Computed values

compound  symmetry  system  method  remark  result  lab value
Ca2PdZn3Ga4  P-4m2  -  r2SCAN  metallic, and in good metals electrons carry most of the heat  bulk over shear modulus 2.47; longitudinal sound speed 4.28 km/s; transverse sound speed 2.19 km/s; mean sound speed 2.46 km/s; Debye temperature 275 K; minimum lattice thermal conductivity 0.68 W/(m K)  -
Hf3PN6  Cmc21  electrons  HSE06+SOC  -  Seebeck coefficient at 300 K (doping 1e+18 per cm³) 1 μV/K; Seebeck coefficient at 300 K (doping 1e+19 per cm³) 1 μV/K; Seebeck coefficient at 300 K (doping 1e+20 per cm³) 3 μV/K; Seebeck coefficient at 300 K (doping 1e+21 per cm³) 11 μV/K  -
zinc oxide  -  chlorine dopant on an oxygen site next to a chlorine dopant on an oxygen site (ClO–ClO)  HSE06  -  net spin moment (charge +2) 0 μB  -
Cs5NbS4F2  Amm2  -  r2SCAN+rVV10  -  electron density of states mass 4.0 m_e; effective density of conduction states at 300 K 2e+20 per cm³; distance to the next conduction band 0.00 eV; hole mass 44 m_e; hole density of states mass 22 m_e; effective density of valence states at 300 K 2.6e+21 per cm³  -
Heusler MnCo2Si  -  -  PBEsol  -  density of states within about 0.4 eV of the Fermi level 0.381 states/eV per atom; spin polarisation near the Fermi level 62.08 %; largest spin moment on one atom 2.916 μB  ordered moment = 3.6 μB (L21, for Mn)
hexagonal Y3Sc3NiTe2  P-62m  -  r2SCAN  -  mean spins with what they induce (Sc) 0.22 μB; mean spins with what they induce (Ni) 0.11 μB  -
LiTa3O8  P21/c  -  r2SCAN  -  bulk modulus 120 GPa  -
monoclinic RaS2  C2/c  -  r2SCAN  -  lowest optical phonon at the zone centre (negative if imaginary) 50.96 cm⁻¹  -